Simulation summary

When Ni4P3Y2Zn (space group P-4m2, no. 115) is calculated with r2SCAN, the resistivity times mean free path along worst axis is 19.8 ×10⁻¹⁶ Ω m². We ran r2SCAN on BNbSnTi (space group P-6m2, no. 187) and found that its resistivity times mean free path along worst axis is 67.1 ×10⁻¹⁶ Ω m². We ran r2SCAN+rVV10 on Ba6AsSe2Br3 (space group C2/m) and found that its resistivity times mean free path along worst axis is 33.1 ×10⁻¹⁶ Ω m². We ran r2SCAN on FeHfRhSc (space group P4mm, no. 99) and found that its resistivity times mean free path along worst axis is 27.8 ×10⁻¹⁶ Ω m². When Cr2Ga2V3 (space group C2/m, no. 12) is calculated with r2SCAN, the resistivity times mean free path along worst axis is 58.5 ×10⁻¹⁶ Ω m². We ran r2SCAN on CaCoGe3 (space group Cmmm, no. 65) and found that its resistivity times mean free path along worst axis is 25.1 ×10⁻¹⁶ Ω m². We ran r2SCAN on Mg2Pd5 (space group C2/c, no. 15) and found that its resistivity times mean free path along worst axis is 20.0 ×10⁻¹⁶ Ω m². We ran r2SCAN on Al4PdZn (space group I41/amd, no. 141) and found that its resistivity times mean free path along worst axis is 11.9 ×10⁻¹⁶ Ω m².